DFT results

C₃HClS₃ [P2₁/c, No. 14] was studied in r²SCAN+rVV10, where its me* (DOS) equals 2.7 m₀, its effective density of states at the conduction band edge at 300 K equals 1.1e+20 cm⁻³, its E_CB2 − E_CB1 equals 0.00 eV, its hole effective mass equals 4.7 m₀, its valence band DOS mass equals 6.1 m₀ and its effective density of states for holes at T = 300 K equals 3.8e+20 cm⁻³.
Ca₅Sn₂N₆ [C2/m, No. 12] was studied in r²SCAN, where its me* (DOS) equals 0.31 m₀, its effective density of states at the conduction band edge at 300 K equals 4.3e+18 cm⁻³, its E_CB2 − E_CB1 equals 0.99 eV, its hole effective mass equals 3.3 m₀, its valence band DOS mass equals 5.0 m₀ and its effective density of states for holes at T = 300 K equals 2.8e+20 cm⁻³.
weberite Na₂NiFeF₇ was studied in r²SCAN+U, where its me* (DOS) equals 23 m₀, its effective density of states at the conduction band edge at 300 K equals 2.8e+21 cm⁻³, its energy of the next same-spin conduction band above the lowest conduction band equals 0.00 eV, its separation between the spin-up and spin-down conduction band minima equals 2.32 eV, its hole effective mass equals 3.7 m₀ and its valence band DOS mass equals 5.8 m₀.
ZnBe2Se3 [Cc] was studied in r²SCAN, where its me* (DOS) equals 0.44 m₀, its effective density of states at the conduction band edge at 300 K equals 7.4e+18 cm⁻³, its E_CB2 − E_CB1 equals 0.73 eV, its hole effective mass equals 0.63 m₀, its valence band DOS mass equals 1.3 m₀ and its effective density of states for holes at T = 300 K equals 3.5e+19 cm⁻³.
Ba₆N₃H₂I [P3̄m1, No. 164] was studied in r²SCAN+rVV10, where its me* (DOS) equals 1.8 m₀, its effective density of states at the conduction band edge at 300 K equals 6e+19 cm⁻³, its E_CB2 − E_CB1 equals 0.03 eV, its hole effective mass equals 1.8 m₀, its valence band DOS mass equals 5.2 m₀ and its effective density of states for holes at T = 300 K equals 3e+20 cm⁻³.
SnSb₂F₈ [C2/m, No. 12] was studied in r²SCAN+rVV10, where its me* (DOS) equals 1.9 m₀, its effective density of states at the conduction band edge at 300 K equals 6.8e+19 cm⁻³, its E_CB2 − E_CB1 equals 1.38 eV, its hole effective mass equals 3.1 m₀, its valence band DOS mass equals 5.5 m₀ and its effective density of states for holes at T = 300 K equals 3.2e+20 cm⁻³.
YAuSe₂ [Ama2, No. 40] was studied in r²SCAN, where its me* (DOS) equals 1.1 m₀, its effective density of states at the conduction band edge at 300 K equals 3e+19 cm⁻³, its E_CB2 − E_CB1 equals 0.00 eV, its hole effective mass equals 0.41 m₀, its valence band DOS mass equals 0.94 m₀ and its effective density of states for holes at T = 300 K equals 2.3e+19 cm⁻³.
RbCdB₃O₆ [C2/c, No. 15] was studied in r²SCAN, where its me* (DOS) equals 0.59 m₀, its effective density of states at the conduction band edge at 300 K equals 1.1e+19 cm⁻³, its E_CB2 − E_CB1 equals 1.04 eV, its hole effective mass equals 3.5 m₀, its valence band DOS mass equals 6.1 m₀ and its effective density of states for holes at T = 300 K equals 3.8e+20 cm⁻³.